BaMoO₆Se (P2₁/c, #14), O-site N (N_O), Wyckoff position 4e at (0.06, 0.02, 0.23) by HSE06 hybrid DFT (remark: further charges may be stable) => ε(3+/1+) − Ev 1.13 eV, Ec − ε(3+/1+) 3.29 eV, ε(1+/1-) − Ev 2.12 eV, Ec − ε(1+/1-) 2.31 eV
ZnSr₂Te₂F₂ (P4̄m2, #115), conduction electrons by r2SCAN+SOC => thermopower at 900 K for a doping level of 1e+18 cm⁻³ -558 μV/K, thermopower at 900 K for a doping level of 1e+19 cm⁻³ -366 μV/K, thermopower at 900 K for a doping level of 1e+20 cm⁻³ -218 μV/K, thermopower at 900 K for a doping level of 1e+21 cm⁻³ -146 μV/K
HfPdSn (100) (F4̄3m)/Bi₂OS₂ (001) (P4/nmm) interface by r2SCAN+rVV10 => work per unit area to separate the interface into two free surfaces 1.61 J/m^2, shortest distance across the interface 2.41 Å
Y₂GeSi₂ (Immm, #71) by r2SCAN meta-GGA => worst-axis resistivity scaling figure of merit ρ0 × λ 29.9 ×10⁻¹⁶ Ω m²
In₂MgCu₂S₅ (Cm, #8) by the study of doping limits (r2SCAN, against HSE06's band edges) => upper limit of the Fermi level under n-type doping, measured down from the CBM 0.16 eV, p-type Fermi-level pinning energy above the valence-band maximum 0.15 eV
Al₃Ru₄Cr (I4/mmm, #139) by r2SCAN meta-GGA => number of electrons in occupied 3d states per Cr atom 4.9, DOS-weighted average of E − EF over occupied Cr 3d states -2.82 eV, number of electrons in occupied 4d states per Ru atom 7.5, DOS-weighted average of E − EF over occupied Ru 4d states -2.49 eV, number of electrons in occupied 3p states per Al atom 2.0, DOS-weighted average of E − EF over occupied Al 3p states -3.75 eV
BiScBa₂O₆ (R3̄, #148) by r2SCAN meta-GGA (remark: doubtful) => low-frequency dielectric constant 26.8
YInO₃ (Ia3̄, #206), randomly mixed alloy by r2SCAN meta-GGA => mixing enthalpy 34.2 meV atom⁻¹, regular-solution interaction parameter 0.342 eV per shared site, crystal density 5.96 g/cm³, relative volume deviation from Vegard's law 0.3 %
SrAcFePaO6 (Pc) by r2SCAN+U => E_form -3.28 eV per atom
Ba2AgAu3Zn4 (P-4m2) by r2SCAN meta-GGA => barium electric field gradient (Vzz) 1.55 ×10²¹ V/m², asymmetry parameter η of the Ba EFG tensor 0.33, size of the Ba NMR quadrupolar coupling CQ 8.84 MHz, highest zero-field quadrupole resonance frequency of the Ba nuclei 4.50 MHz, silver electric field gradient (Vzz) 9.63 ×10²¹ V/m², asymmetry parameter η of the Ag EFG tensor 0.00
Pd2Pt8In (C2/m) by r2SCAN meta-GGA => reflectivity (450 nm) 66 %, reflectivity (550 nm) 71 %, reflectivity (633 nm) 73 %, reflectivity (650 nm) 73 %
TaZr₅Ge₄ (P4/m, #83) by r2SCAN meta-GGA => E_form -0.83 eV per atom
AgRaSF (P4/nmm, #129) by MS-PBEl => harmonic mean of the directional hole effective masses 0.839 m_0
CaPdBi3 (Amm2) by r2SCAN+rVV10 => width of the photon-energy range with hyperbolic dispersion 0.00 eV, mean imaginary dielectric constant ε₂ due to interband transitions at wavelengths of 800 to 2500 nm 52
Sc₂ZnO₄ (Fd3̄m, #227) by HSE06 hybrid DFT => computed energy gap 4.88 eV
In₂BaSe₄ (Fddd, #70), Ba on the In site (Ba_In), Wyckoff site 32h, x = 0.09, y = 0.3, z = 0.25 by HSE06 hybrid DFT (remark: further charges may be stable) => ε(0/1-) − Ev 0.88 eV, Ec − ε(0/1-) 1.79 eV